First-principles data

Q: What does PBE+U give for monoclinic Cu₂MnF₆ in P2₁/c, no. 14?
A: The maximum atomic magnetic moment μ_max is 4.12 μ_B, the saturation magnetization is 0.00 T and the E(lowest non-FM order) − E(FM) is -61 meV per magnetic atom.

Task: estimate the PBE result for TaMnCo2As2 in P-4m2.
Answer: maximum atomic magnetic moment μ_max 3.51 μ_B, saturation magnetization 0.51 T, magnitude of the spin polarization at the Fermi level 100 % and E(lowest non-FM order) − E(FM) 38 meV per magnetic atom

Task: estimate the r2SCAN result for Na2NiS2 in Ibam.
Answer: maximum atomic magnetic moment μ_max 1.25 μ_B, saturation magnetization 0.00 T and E(lowest non-FM order) − E(FM) -48 meV per magnetic atom

Q: What does r2SCAN give for monoclinic Fe₆C in C2/m, no. 12?
A: The maximum atomic magnetic moment μ_max is 2.54 μ_B, the saturation magnetization is 2.28 T and the magnitude of the spin polarization at the Fermi level is 10 %.

Task: estimate the r2SCAN result for hexagonal LiGdSi in P6̄2m, no. 189.
Answer: maximum atomic magnetic moment μ_max 7.13 μ_B, saturation magnetization 0.44 T, magnitude of the spin polarization at the Fermi level 23 % and E(lowest non-FM order) − E(FM) -12 meV per magnetic atom

Q: What does r2SCAN give for tetragonal NiCoMn₂Se₄ in I4̄, no. 82?
A: The maximum atomic magnetic moment μ_max is 4.18 μ_B, the saturation magnetization is 0.32 T, the magnitude of the spin polarization at the Fermi level is 100 % and the E(lowest non-FM order) − E(FM) is -54.2 meV per magnetic atom.

Task: estimate the r2SCAN result for MnScZrF9 in P3m1 (remark: the magnetic order is undecided).
Answer: maximum atomic magnetic moment μ_max 4.19 μ_B, saturation magnetization 0.28 T and E(lowest non-FM order) − E(FM) 0.0 meV per magnetic atom

Task: estimate the r2SCAN+U result for tetragonal MgFeF₆ in P4₂nm, no. 102.
Answer: maximum atomic magnetic moment μ_max 3.35 μ_B, saturation magnetization 0.00 T and E(lowest non-FM order) − E(FM) -1 meV per magnetic atom

Q: What does r2SCAN+U+rVV10 give for monoclinic Fe₂OBr₄ in C2/m, no. 12?
A: The maximum atomic magnetic moment μ_max is 3.46 μ_B, the saturation magnetization is 0.00 T and the E(lowest non-FM order) − E(FM) is -294 meV per magnetic atom.

Task: estimate the PBE result for cubic Laves phase PuNi2 in Fd-3m.
Answer: maximum atomic magnetic moment μ_max 4.74 μ_B, saturation magnetization 1.31 T, magnitude of the spin polarization at the Fermi level 83 % and E(lowest non-FM order) − E(FM) 25 meV per magnetic atom

Q: What does r2SCAN give for trigonal CsCrBr₂Cl in P3₁21, no. 152?
A: The maximum atomic magnetic moment μ_max is 3.60 μ_B, the saturation magnetization is 0.32 T, the magnitude of the spin polarization at the Fermi level is 100 % and the E(lowest non-FM order) − E(FM) is 114 meV per magnetic atom.

Task: estimate the r2SCAN+U result for tetragonal CuTiF₆ in P4/mmm, no. 123.
Answer: maximum atomic magnetic moment μ_max 0.75 μ_B, saturation magnetization 0.00 T, magnitude of the spin polarization at the Fermi level 0.0 % and E(lowest non-FM order) − E(FM) -83.9 meV per magnetic atom

Q: What does r2SCAN give for cubic Cs₂RbCrF₆ in Fm3̄m, no. 225?
A: The maximum atomic magnetic moment μ_max is 2.40 μ_B, the saturation magnetization is 0.18 T and the E(lowest non-FM order) − E(FM) is 0.0 meV per magnetic atom.

Q: What does r2SCAN+U give for orthorhombic Cs₂Co₂O₅ in Cmc2₁, no. 36?
A: The maximum atomic magnetic moment μ_max is 2.79 μ_B, the saturation magnetization is 0.00 T and the E(lowest non-FM order) − E(FM) is -274 meV per magnetic atom.

Q: What does r2SCAN+U give for Na5Mn6Pd12O36 in Cm (remark: the magnetic order is undecided)?
A: The maximum atomic magnetic moment μ_max is 3.32 μ_B, the saturation magnetization is 0.11 T, the magnitude of the spin polarization at the Fermi level is 100 % and the E(lowest non-FM order) − E(FM) is -6 meV per magnetic atom.

Task: estimate the r2SCAN result for orthorhombic Sc₂InGa in Cmcm, no. 63 (remark: the magnetic order is undecided).
Answer: maximum atomic magnetic moment μ_max 0.17 μ_B, saturation magnetization 0.09 T, magnitude of the spin polarization at the Fermi level 34 % and E(lowest non-FM order) − E(FM) 3.6 meV per magnetic atom

Task: estimate the r2SCAN+U result for orthorhombic MnH₂F₄ in Fdd2, no. 43.
Answer: maximum atomic magnetic moment μ_max 4.27 μ_B, saturation magnetization 0.00 T and E(lowest non-FM order) − E(FM) -11 meV per magnetic atom

Q: What does r2SCAN+rVV10 give for Cs2NiVI6 in Fm-3m?
A: The maximum atomic magnetic moment μ_max is 2.79 μ_B, the saturation magnetization is 0.16 T and the E(lowest non-FM order) − E(FM) is 5 meV per magnetic atom.

Q: What does r2SCAN give for ThVH4 in I41/amd?
A: The maximum atomic magnetic moment μ_max is 1.70 μ_B, the saturation magnetization is 0.39 T, the magnitude of the spin polarization at the Fermi level is 52 % and the E(lowest non-FM order) − E(FM) is 56 meV per magnetic atom.

Q: What does r2SCAN+rVV10 give for monoclinic NaTi₂S₄ in P2/m, no. 10 (remark: the magnetic order is undecided)?
A: The maximum atomic magnetic moment μ_max is 0.06 μ_B, the saturation magnetization is 0.01 T, the magnitude of the spin polarization at the Fermi level is 0.0 % and the E(lowest non-FM order) − E(FM) is 0.0 meV per magnetic atom.

Task: estimate the r2SCAN+rVV10 result for tetragonal Li₂SbBr₄ in I4/mmm, no. 139 (remark: the magnetic order is undecided).
Answer: maximum atomic magnetic moment μ_max 0.08 μ_B, saturation magnetization 0.01 T, magnitude of the spin polarization at the Fermi level 2 % and E(lowest non-FM order) − E(FM) 1 meV per magnetic atom

Task: estimate the r2SCAN+U result for monoclinic Na₄Co₂Ge₃O₁₀ in C2/m, no. 12.
Answer: maximum atomic magnetic moment μ_max 2.60 μ_B, saturation magnetization 0.00 T and E(lowest non-FM order) − E(FM) -1 meV per magnetic atom

Task: estimate the r2SCAN result for monoclinic NaCr₅Te₆Se₂ in C2/m, no. 12.
Answer: maximum atomic magnetic moment μ_max 3.05 μ_B, saturation magnetization 0.49 T, magnitude of the spin polarization at the Fermi level 100 % and E(lowest non-FM order) − E(FM) 11 meV per magnetic atom

Q: What does r2SCAN+U give for FeMoO4Cl in P4/nmm?
A: The maximum atomic magnetic moment μ_max is 3.93 μ_B, the saturation magnetization is 0.00 T and the E(lowest non-FM order) − E(FM) is -19 meV per magnetic atom.